First-principles data

| Crystal | Symmetry | Case | Method | Result |
|---|---|---|---|---|
| Hf5Ga | Cmmm | - | r2SCAN meta-GGA | formation energy relative to the convex hull 96 meV atom⁻¹; cohesive energy Ec 5.91 eV per atom; DOS at the Fermi level 0.98 per eV per atom; unenhanced Sommerfeld coefficient γ 13.92 mJ/(mol K²); mass density 12.84 g cm⁻³; formation enthalpy with spin-orbit coupling -0.135 eV per atom |
| monoclinic Fe7Ni3 | C2/m | +1% strain applied along the [001] axis | PBEsol+DMFT | Sommerfeld coefficient 204.3 mJ/(mol K²) |